Computed values

At the DFT (r2SCAN) level, tetragonal intermetallic La<sub>2</sub>Zn<sub>4</sub>Ga<sub>3</sub>Sn (space group #115) shows a shear modulus of 36.2 GPa, a Young's modulus of 93.6 GPa, a Poisson ratio of 0.29, a density of 7.06 g/cm³, a hydrostatic bulk modulus of 75.5 GPa and a universal anisotropy index of 0.26. According to DFT (r2SCAN), triclinic silver vanadium oxide (Ag<sub>3</sub>V<sub>4</sub>O<sub>12</sub>) (space group #1) has a shear modulus of 23.0 GPa, a Young's modulus of 62.3 GPa, a Poisson ratio of 0.35, a density of 4.91 g/cm³, a hydrostatic bulk modulus of 57.6 GPa and a universal anisotropy index of 3.1. At the DFT (r2SCAN) level, tetragonal intermetallic La<sub>2</sub>MgCu (space group #123) shows a shear modulus of 16.4 GPa, a Young's modulus of 43.4 GPa, a Poisson ratio of 0.33, a density of 5.47 g/cm³, a hydrostatic bulk modulus of 41.0 GPa and a universal anisotropy index of 1.5. At the DFT (r2SCAN) level, monoclinic Pd<sub>8</sub>Ge<sub>2</sub>Te (space group #12) shows a shear modulus of 36.7 GPa, a Young's modulus of 101 GPa, a Poisson ratio of 0.38, a density of 10.6 g/cm³, a hydrostatic bulk modulus of 136 GPa and a universal anisotropy index of 1.2.